Calculated properties

r2SCAN meta-GGA predicts that AlGaO$_{6}$Te (space group P4$_{2}$nm) has a peak center of the strongest Raman line of 794 cm⁻¹, an integrated intensity of the strongest Raman line as a percentage of the total of 53, a Raman efficiency of the strongest peak of 300 ×10⁻⁹ per cm per sr, a combined scattering efficiency of all Raman-active modes of 560 ×10⁻⁹ per cm per sr and an average electronic dielectric constant of 3.79.
r2SCAN meta-GGA gives AsGaO$_{4}$ (space group C222$_{1}$) a peak center of the strongest Raman line of 423 cm⁻¹, an integrated intensity of the strongest Raman line as a percentage of the total of 46, a Raman efficiency of the strongest peak of 170 ×10⁻⁹ per cm per sr, a combined scattering efficiency of all Raman-active modes of 380 ×10⁻⁹ per cm per sr and an average electronic dielectric constant of 2.75.
r²SCAN+rVV10 and r²SCAN predicts that GaAlTeS (space group P3m1) has a peak center of the strongest Raman line of 152 cm⁻¹, an integrated intensity of the strongest Raman line as a percentage of the total of 70, a Raman efficiency of the strongest peak of 3400 ×10⁻⁹ per cm per sr, a combined scattering efficiency of all Raman-active modes of 4900 ×10⁻⁹ per cm per sr and an average electronic dielectric constant of 6.82.
r2SCAN meta-GGA gives Cd$_{2}$P$_{4}$SiSn (space group I$\bar{4}$) a peak center of the strongest Raman line of 304 cm⁻¹, an integrated intensity of the strongest Raman line as a percentage of the total of 37, a Raman efficiency of the strongest peak of 2700 ×10⁻⁹ per cm per sr, a combined scattering efficiency of all Raman-active modes of 7300 ×10⁻⁹ per cm per sr and an average electronic dielectric constant of 10.09.
r2SCAN meta-GGA predicts that BaPt2S3 (space group P41212) has a peak center of the strongest Raman line of 96 cm⁻¹, an integrated intensity of the strongest Raman line as a percentage of the total of 26, a Raman efficiency of the strongest peak of 620 ×10⁻⁹ per cm per sr, a combined scattering efficiency of all Raman-active modes of 2400 ×10⁻⁹ per cm per sr and an average electronic dielectric constant of 7.66.
r²SCAN+rVV10 and r²SCAN predicts that Ag$_{2}$Ga$_{2}$Se$_{3}$Te (space group C2) has a peak center of the strongest Raman line of 166 cm⁻¹, an integrated intensity of the strongest Raman line as a percentage of the total of 62, a Raman efficiency of the strongest peak of 8000 ×10⁻⁹ per cm per sr, a combined scattering efficiency of all Raman-active modes of 13000 ×10⁻⁹ per cm per sr and an average electronic dielectric constant of 8.30.
r2SCAN meta-GGA gives BeP2O6 (space group C2221) a peak center of the strongest Raman line of 1257 cm⁻¹, an integrated intensity of the strongest Raman line as a percentage of the total of 19, a Raman efficiency of the strongest peak of 21 ×10⁻⁹ per cm per sr, a combined scattering efficiency of all Raman-active modes of 110 ×10⁻⁹ per cm per sr and an average electronic dielectric constant of 2.30.
r2SCAN meta-GGA predicts that Ag$_{2}$O$_{8}$Sr$_{5}$ (space group I4/mmm) has a peak center of the strongest Raman line of 556 cm⁻¹, an integrated intensity of the strongest Raman line as a percentage of the total of 69, a Raman efficiency of the strongest peak of 2000 ×10⁻⁹ per cm per sr, a combined scattering efficiency of all Raman-active modes of 2900 ×10⁻⁹ per cm per sr and an average electronic dielectric constant of 4.54.
r2SCAN meta-GGA gives BaY2O4 (space group Pnma) a peak center of the strongest Raman line of 398 cm⁻¹, an integrated intensity of the strongest Raman line as a percentage of the total of 13, a Raman efficiency of the strongest peak of 26 ×10⁻⁹ per cm per sr, a combined scattering efficiency of all Raman-active modes of 210 ×10⁻⁹ per cm per sr and an average electronic dielectric constant of 4.00.